crystal; space group; case; functional; result
Ga₈In₄Li₆S₅Se₁₂Zn₂; P-3m1; -; r2SCAN+rVV10; cell volume per atom 22.9 Å³ per atom
Nb2Pd3Se8; Pbam; As on Se's site, site 4g at 0.03 0.84 0; r2SCAN with HSE06 band edges; "no. of unpaired electrons for defect charge 0 1; no. of unpaired electrons for defect charge -1 0.00"